Compound & Space group & Functional & ΔE$_{f}$ [eV atom⁻¹] \\
\hline
CaMg2CuAu4 & R-3m & r²SCAN & -0.50 \\